Q: What does r2SCAN+rVV10 give for In3TeSe2 (P63cm, no. 185)?
A: The cell volume V is 758.6 Å³ and the number of formula units Z is 4.

Task: estimate the PBE result for W3ReO12 (P4/mmm).
Answer: cell volume V (Z = 1) 223.3 Å³

Task: estimate the PET-OMat-S (machine-learned potential) result for ThTlAuS3 (Cmcm, no. 63).
Answer: cell volume V (Z = 4) 660.0 Å³ and volume per atom 27.50 Å³

Task: estimate the PBEsol result for WMo6 (I4/mmm, no. 139).
Answer: cell volume V (14 atoms) 215.3 Å³